At the r2SCAN with HSE06 band edges level, Va_{Sc} in scandium aluminate perovskite (in the growth that favours it most) shows a formation energy with the Fermi level at midgap of 0.16 eV.